With LDA, we obtain for Al3S2 in R-3m a unit cell volume (hexagonal axes) of 246.5 Å³, a number of atoms in the cell of 15 and a volume per atom of 16.43 Å³.
Calculations on CHf2N3Nb2 in Pm with PBEsol yield a unit cell volume of 88.94 Å³ and a number of formula units Z of 1.